First-principles data

Calculations on C9H11CdCl2NO6 (P-1) with r2SCAN+rVV10 yield an E_hull of 185 meV per atom, a cohesive energy of the solid of 4.63 eV/atom and a mass per unit volume of 2.15 g/cm3.

Calculations on Na4ReN3 (Cc) with r²SCAN yield an E_hull of 0.0 meV per atom, a cohesive energy of the solid of 3.70 eV/atom, a mass per unit volume of 4.07 g/cm3 and a ΔHf (incl. SOC) of -0.419 eV/atom.

With r2SCAN+rVV10, we obtain for CsLiTl2Br8 (R32) an E_hull of 42 meV per atom, a cohesive energy of the solid of 2.58 eV/atom, a mass per unit volume of 4.85 g/cm3 and a ΔHf (incl. SOC) of -0.998 eV/atom.

Calculations on olivine-type Mg2SiSe4 with r²SCAN yield an E_hull of 0.0 meV per atom, a cohesive energy of the solid of 3.69 eV/atom and a mass per unit volume of 3.97 g/cm3.

With r2SCAN+rVV10, we obtain for SnN7H16Se3 (P-1) an E_hull of 138 meV per atom, a cohesive energy of the solid of 3.26 eV/atom, a mass per unit volume of 2.71 g/cm3 and a ΔHf (incl. SOC) of -0.205 eV/atom. In experiments on SnN7H16Se3 (triclinic), the density is 2.618 g/cm³ (calculated from X-ray cell).

Calculations on LuCu2O4 (C2/c) with r²SCAN yield an E_hull of 0.0 meV per atom, a cohesive energy of the solid of 5.24 eV/atom and a mass per unit volume of 8.27 g/cm3.

With r2SCAN+rVV10, we obtain for GaBr2F (Pnna) an E_hull of 60 meV per atom, a cohesive energy of the solid of 3.25 eV/atom and a mass per unit volume of 3.63 g/cm3.

Calculations on KNiBr3 (Pnma) with r2SCAN+U+rVV10 yield an E_hull of 4 meV per atom and a mass per unit volume of 4.32 g/cm3.

Calculations on Li4FeZrO6 (C2) with r2SCAN+U yield an E_hull of 39 meV per atom and a mass per unit volume of 3.98 g/cm3.

Calculations on Li4CdSn2S7 (Cc) with r²SCAN yield an E_hull of 0.0 meV per atom, a cohesive energy of the solid of 3.50 eV/atom, a mass per unit volume of 3.16 g/cm3 and a ΔHf (incl. SOC) of -1.031 eV/atom. In the lab, Li4CdSn2S7 (Cc) shows a density of 3.208 g/cm³ (monoclinic, X-ray density).

Calculations on AcAs (Fm-3m) with r2SCAN+rVV10 yield an E_hull of 0.0 meV per atom, a cohesive energy of the solid of 5.23 eV/atom, a mass per unit volume of 7.59 g/cm3 and a ΔHf (incl. SOC) of -1.776 eV/atom.

Calculations on Eu2H3I (P-3m1) with r²SCAN yield an E_hull of 1 meV per atom, a cohesive energy of the solid of 3.11 eV/atom, a mass per unit volume of 6.49 g/cm3 and a ΔHf (incl. SOC) of -0.997 eV/atom.

Calculations on RbCuCl3 (Pbcn) with r2SCAN+U+rVV10 yield an E_hull of 0.0 meV per atom and a mass per unit volume of 3.43 g/cm3.

Calculations on Cs2NaTmBr6 (Fm-3m) with r2SCAN+rVV10 (remark: 4f levels left out) yield an E_hull of 0.0 meV per atom and a mass per unit volume of 4.50 g/cm3.

With r²SCAN, we obtain for Ba2BiPuO6 (C2/m) an E_hull of 0.0 meV per atom, a cohesive energy of the solid of 5.37 eV/atom, a mass per unit volume of 8.09 g/cm3 and a ΔHf (incl. SOC) of -2.688 eV/atom.

Calculations on Co3V2O8 (Cmc2_1) with r2SCAN+U yield an E_hull of 0.0 meV per atom and a mass per unit volume of 4.69 g/cm3. As measured, Co3V2O8 (orthorhombic, Cmce) has a density of 4.7 g/cm³.